DFT results

When ZnMnGeO4 in Pnma, #62 is calculated with r2SCAN+U, the average Zn Bader charge is 1.37 e, the average Mn Bader charge is 1.57 e, the average Ge Bader charge is 2.39 e and the average O Bader charge is -1.33 e.
We ran r2SCAN+rVV10 on Cs2CeAcS4 in P2/m, #10 and found that its average Cs Bader charge is 0.79 e, its average Ce Bader charge is 1.90 e, its average Ac Bader charge is 2.06 e and its average S Bader charge is -1.38 e.
We ran r2SCAN on ZrPdCuSi2 in I-4m2, #119 and found that its average Zr Bader charge is 1.62 e, its average Pd Bader charge is -0.99 e, its average Cu Bader charge is -0.11 e and its average Si Bader charge is -0.26 e.
When Ba4FeRh2O9 in P321 is calculated with r2SCAN+U, the average Ba Bader charge is 1.57 e, the average Fe Bader charge is 1.78 e, the average Rh Bader charge is 1.38 e and the average O Bader charge is -1.20 e.